Computed values

compound, symmetry, method, remark, result
Co4VGe, Pmc21, DFT (PBEsol), "doubtful: the cells may differ in a second way, such as a distortion that only some of them made, so their differences needn't come from the stated change", volume of the unit cell (Z = 2) 130.6 Å³; volume per atom 10.88 Å³
Cs2SnCl5Br, "I4mm, #107", SCAN, -, unit cell volume 579.1 Å³; number of formula units Z 2
Hf3TiPt6Ni6, Fmm2, DFT (PBEsol), -, unit-cell volume (64 atoms) 889.7 Å³; volume per atom 13.90 Å³
Cs2NiRhS4, P2/c, HSE06 hybrid DFT, -, unit cell volume (Z = 2) 355.6 Å³
Ag2Ni5, "I4/mmm, #139", HSE06 hybrid DFT, doubtful: the cell isn't fully relaxed, conventional cell volume (Z = 2) 181.3 Å³
Li2CrOsO6, P21/c, r2SCAN meta-GGA, -, unit-cell volume (Z = 2) 186.0 Å³; volume per atom 9.300 Å³
Hf2TiCrC4, "C2/m, #12", MACE-MPA-0 (machine-learned potential), -, unit cell volume 173.6 Å³; number of atoms in the cell 16
La2Rh, "P-3m1, #164", r2SCAN meta-GGA, -, volume of the unit cell 102.6 Å³; number of formula units Z 1